DFT results

Formula & Symmetry & Method & Shear modulus [GPa] & Young's modulus of elasticity [GPa] \\
\hline
CsFr$_{2}$Sb & No. 225 & r2SCAN+rVV10 & 5 & 14 \\
HfRhAs & Pnma & DFT-r2SCAN & 85 & 224 \\